With r2SCAN + spin-orbit coupling, we obtain for C₂₁H₂₁NO [P1] a spin splitting ΔE_VB of 0.00 meV and an energy separation of the spin-split conduction bands of 0.00 meV.